DFT results

Formula	Space group	Case	Method	Remark	Result
BaRh2GaAs	I4mm	-	r²SCAN	-	V_zz at the Ba nucleus -12.6 ×10²¹ V/m²; EFG asymmetry parameter η at the Ba site 0.00; absolute value of the nuclear quadrupole coupling constant of barium 71.9 MHz; position of the highest-frequency peak in the barium NQR spectrum 35.9 MHz; V_zz at the Rh nucleus -0.70 ×10²¹ V/m²; EFG asymmetry parameter η at the Rh site 0.73
2H-AlN	-	Pd_Al	DD-RSH-CAM	-	zero-phonon line for electron capture in charge state 0 3.45 eV; d_FC (electron capture, initial charge state 0) 0.62 eV; average vibrational quantum for electron capture by a centre of charge 0 87 meV; lower limit of the Huang-Rhys parameter for electron capture at q = 0 7.2; classical barrier for nonradiative electron capture in the 0 charge state 3.23 eV; emission peak energy for radiative electron capture in charge state 0 2.83 eV
MnFe6Ge6	P6/mmm	-2% uniaxial strain along [11-20]	GGA-PBEsol	-	DOS within ~0.4 eV of E_F 0.862 states/eV per atom; spin polarization near the Fermi level -49.18 %; maximum local spin moment 3.560 Bohr magnetons; elastic strain energy 3.751 meV atom⁻¹; uniaxial stress (+ tensile, − compressive) -4.857 GPa
orthorhombic perovskite BaTiO3(100) with a cubic BeSe(110) overlayer, lattice match 2	-	-	r2SCAN+rVV10	-	interfacial work of separation 0.665 J/m^2; d_min (film–substrate) 1.52 Å; potential step due to the interface dipole 1.01 eV
BiGaSe3	Ama2	-	r2SCAN+rVV10	-	average net Bader charge per Bi atom 1.16 e; average net Bader charge per Ga atom 1.05 e; average net Bader charge per Se atom -0.74 e
CaCuZn2	Cmcm	-	r²SCAN	-	λ at the reflectance dip 440 nm; reflectivity at the dip 47 %
SrTa4O11	P6_322	-	r²SCAN	-	Fröhlich α (holes) 5.19; hole polaron binding energy 447 meV; average LO phonon energy 79 meV
ordered CaIrGa0.5Al0.5(001)	C2/c	4.2 Å film	HSE	doubtful: it includes the strain energy of another functional's geometry	surface energy per unit area 1.08 J/m^2
ScMoN3	Ama2	-	GGA-PBEsol	without LO-TO splitting	highest-frequency Γ mode without LO–TO splitting 903 1/cm
Pb2SnS3(001)	Immm	12.4 Å film	HSE	-	surface electron affinity (EA) 2.89 eV
delafossite AgGaO2	R-3m	electron transport	r2SCAN with spin–orbit coupling	The undoped crystal's own electrons and holes change the coefficient by 10 μV/K or more up to 10¹⁸ per cm³ at 900 K, and the second set's often at heavier doping and lower temperature too. Those values hang on the gap, and on giving electrons and holes the same relaxation time. r2SCAN usually makes a gap too narrow. HSE06 gives these bands a gap of 2.01 eV	Seebeck coefficient S at T = 600 K and doping concentration 1e+18 cm⁻³ -458 uV/K; Seebeck coefficient S at T = 600 K and doping concentration 1e+19 cm⁻³ -265 uV/K; Seebeck coefficient S at T = 600 K and doping concentration 1e+20 cm⁻³ -102 uV/K
ScPt2	Pnma	-	r²SCAN	-	3d-projected electron count per Sc site in the occupied bands 1.8; occupied Sc 3d band center relative to the Fermi level -3.12 eV; 5d-projected electron count per Pt site in the occupied bands 9.0; occupied Pt 5d band center relative to the Fermi level -3.46 eV